Computed values

Co$_2$TeO$_3$Cl$_2$ [P2$_1$/m, No. 11] (T = 300 K) was studied in r²SCAN+U+rVV10, where its κ$_{ph}$ equals 2.8 W/(m K), its lattice contribution to thermal conductivity in the isotopically pure limit equals 2.8 W/(m K), its lattice contribution to the thermal conductivity with 100 nm grains equals 2.1 W/(m K), its lattice thermal diffusivity equals 1.3 mm²/s, its volumetric heat capacity at constant volume equals 2.11 MJ/(m³ K) and its specific-heat-weighted anharmonic phonon linewidth in percent of frequency equals 2.9.
Within DFT (r2SCAN), MoY$_6$O$_{12}$ [R$\bar{3}$, No. 148] (T = 300 K) is found to have a κ$_L$ along a of 3.3 W/(m K), a lattice thermal conductivity along the b axis of 3.3 W/(m K) and a c-axis lattice thermal conductivity of 4.4 W/(m K).
Cu$_9$SbAs$_2$S$_{12}$ [I$\bar{4}$2m, No. 121] (T = 300 K) was studied in DFT (r2SCAN), where its κ$_L$ along a equals 5.0 W/(m K), its lattice thermal conductivity along the b axis equals 5.0 W/(m K) and its c-axis lattice thermal conductivity equals 4.1 W/(m K).
Within r²SCAN+rVV10, Hg3AsSe4I [P63mc] (at 300 K) is found to have a κ$_{ph}$ of 0.43 W/(m K), a lattice contribution to thermal conductivity in the isotopically pure limit of 0.43 W/(m K), a lattice contribution to the thermal conductivity with 100 nm grains of 0.34 W/(m K), a lattice thermal diffusivity of 0.31 mm²/s, a volumetric heat capacity at constant volume of 1.39 MJ/(m³ K) and a specific-heat-weighted anharmonic phonon linewidth in percent of frequency of 7.6.